| Formula | Symmetry | Theory | Interband contribution to ε_2 at 0.5 eV | Interband contribution to ε_2 at 0.75 eV | Interband contribution to ε_2 at 1 eV | Interband contribution to ε_2 at 1.25 eV | Interband contribution to ε_2 at 1.5 eV | Interband contribution to ε_2 at 2 eV |
|---|---|---|---|---|---|---|---|---|
| tetragonal VFe9Al2 | P4/mmm, No. 123 | DFT (r2SCAN) | 65 | 61 | 49 | 48 | 38 | 28 |